Calculated properties

Crystal	Space group	Method	Remark	Result
Ga3AlAs4	Cm	SevenNet-0 (machine-learned potential)	-	unit cell volume (16 atoms) 380.1 Å³
Cs2Rb4Mn2O5	C2/m	PBE+U	-	unit cell volume 672.4 Å³; number of formula units Z 2
Y5S4	R-3m	r²SCAN	-	unit cell volume (hexagonal axes, 27 atoms) 615.6 Å³
Li6Zn13O16	P-43n	r²SCAN	-	unit cell volume 760.9 Å³; number of formula units Z 2; volume per atom 10.87 Å³
Ta2VMoS8	Pmm2	DFT-LDA	-	unit cell volume 208.1 Å³; number of formula units Z 1
KLiCdSe2	C2/m	GGA-PBEsol	-	unit cell volume (Z = 4) 545.3 Å³; volume per atom 27.26 Å³
Mn2SeS	P-6m2	r²SCAN	-	unit cell volume (4 atoms) 73.44 Å³
La2NiZn3	Pmm2	GGA-PBEsol	-	unit cell volume 125.7 Å³; number of atoms in the cell 6
MnCo3Te2Se2	Cmm2	r²SCAN	doubtful	unit cell volume 359.8 Å³; number of formula units Z 2; volume per atom 22.49 Å³
MgSc2B6	P6/mmm	TM	-	unit cell volume (Z = 1) 87.70 Å³
NaAuTe	P6_3/mmc	r²SCAN	-	unit cell volume (6 atoms) 160.1 Å³; volume per atom 26.68 Å³
GaNbO4	C2/m	r²SCAN	-	unit cell volume 298.6 Å³; number of atoms in the cell 24